Simulation summary

With DFT-LDA, we obtain for a Ru₃GeSi₂(110) slab (space group P4/mmm, tetragonal) (4.2 Å thick film) a near-Fermi-level density of states (DOS, window half-width ≈ 0.2 eV) of 0.851 states/eV per atom.

With hybrid DFT (HSE06), we obtain for LiEuBi (space group Pnma, orthorhombic) a theoretical bandgap energy of 0.2 eV.

Calculations on Rb₃Y₁₈Sn₄Se₁₇ (space group P1, triclinic) with DFT (r2SCAN) yield a bulk modulus K of 59 GPa.

With r2SCAN with HSE06 band edges, we obtain for interstitial H in zircon-type ScVO4 (space group I41/amd) (in the growth that favours it most) (remark: further charges may be stable) an E_form at the VBM (q = +1) of -1.99 eV, an E_form at the VBM (q = 0) of 1.17 eV and an E_form at the VBM (q = -1) of 6.10 eV.

With r2SCAN+rVV10 shifted to the HSE06 gap, we obtain for Sr₂CuO₂IBr (space group I4mm, tetragonal) a theoretical absorption onset relative to the band gap of 0.07 eV, an absorption threshold for vertical transitions at α = 10 μm⁻¹ of 2.72 eV, an α at 589 nm (direct transitions only) of 0.00 per μm and an ideal solar conversion efficiency of a 0.5 micron thick PV cell without phonon-assisted absorption of 11.1 %.

Calculations on La3Si4 (space group Cmcm) with DFT (r2SCAN) yield a density of states at the Fermi energy of 0.43 per eV per atom.

Calculations on Ag₃Al₂F₉ (space group R3̄c, rhombohedral) with r2SCAN shifted to the HSE06 gap yield an absorption threshold for vertical transitions at α = 1 μm⁻¹ of 5.27 eV, a theoretical absorption onset relative to the band gap of 0.82 eV, an absorption threshold for vertical transitions at α = 10 μm⁻¹ of 7.10 eV, an α at 589 nm (direct transitions only) of 0.00 per μm and an ideal solar conversion efficiency of a 0.5 micron thick PV cell without phonon-assisted absorption of 0.0 %.

With DFT (r2SCAN), we obtain for TiPd3Zn (space group C2/c) a plasma frequency ω_p of 3.22 eV, a v_F,rms of 3.61 ×10⁵ m/s, a ρλ of 18.5 ×10⁻¹⁶ Ω m², a lowest plasma frequency ω_p of 2.50 eV, a maximum plasma energy ħω_p of 3.91 eV and a resistivity–mean free path product along the best axis of 13.2 ×10⁻¹⁶ Ω m².

Calculations on NaTl-type LiIn with r2SCAN+rVV10 yield a magnetic moment per atom of 0.0 Bohr magnetons per atom.

Calculations on Rh(001) on Y2Si2O7(110) (thortveitite structure) with r2SCAN+rVV10 yield a film–substrate separation of 2.10 Å.

With r2SCAN+rVV10, we obtain for a sheet of TiCr₃Te₈ (space group R3̄m, rhombohedral) (2-layer slab) (remark: doubtful) an energy of cleavage of 0.3 J/m².

With DFT (r2SCAN), we obtain for Sr₅Al₄ (space group C2/m, monoclinic) an ε_2^inter(0.5 eV) of 44, an ε_2^inter(0.75 eV) of 24, an ε_2^inter(1 eV) of 24, an ε_2^inter(1.25 eV) of 18, an ε_2^inter(1.5 eV) of 20 and an ε_2^inter(2 eV) of 13.

Calculations on a LaCuS₂(112̄0) slab (space group P3m1, trigonal) with DFT (r2SCAN) yield a surface energy per unit area of 0.5 J/m².

With DFT (r2SCAN), we obtain for Pr₂O₂(CO₃) (space group Cmcm, orthorhombic) (remark: 4f levels left out) a distance to the convex hull of 0.0 meV atom⁻¹ and a mass density of 5.55 g/cm3.

With DFT (r2SCAN), we obtain for Hf₃Zn₃C (space group Fd3̄m, cubic) a phonon contribution to the Helmholtz free energy (T = 50 K) of 36 meV atom⁻¹, a phonon contribution to the Helmholtz free energy (T = 100 K) of 33 meV atom⁻¹, a phonon contribution to the Helmholtz free energy (T = 200 K) of 14 meV atom⁻¹, a phonon contribution to the Helmholtz free energy (T = 298 K) of -14 meV atom⁻¹, a phonon contribution to the Helmholtz free energy (T = 600 K) of -144 meV atom⁻¹ and a phonon contribution to the Helmholtz free energy (T = 1000 K) of -374 meV atom⁻¹.

Calculations on Ni₅Cu (space group P4/mmm, tetragonal) with r2SCAN+rVV10 yield a magnetic moment per atom of 0.6 Bohr magnetons per atom.